Simulation summary

When silver bismuth sulfide (AgBiS2) (Pnma) is calculated with r²SCAN, the cell volume (Z = 4) is 404.2 Å³. We ran GAM on VZn3Ga3 (R-3m) and found that its cell volume (hexagonal axes, 21 atoms) is 344.5 Å³. When Cd3ZnSTe3 (R3m) is calculated with r²SCAN, the cell volume (hexagonal axes) is 742.7 Å³ and the number of atoms in the cell is 24. When KEuPSe4 (P21/m) is calculated with r2SCAN+rVV10, the cell volume (Z = 2) is 398.3 Å³ and the volume per atom is 28.45 Å³.